Within r²SCAN, Li₃Hf₉N₁₁ (P2/m, #10) (remark: metallic, and in good metals electrons carry most of the heat) is found to have a Debye velocity vD of 4.16 km/s, a maximum speed of sound in any direction of 6.49 km/s, a minimum sound velocity over all directions of 3.62 km/s, a longitudinal acoustic impedance of the polycrystalline aggregate of 71.1 MRayl and a Cahill minimum thermal conductivity κ_min at room temperature of 1.27 W/m·K.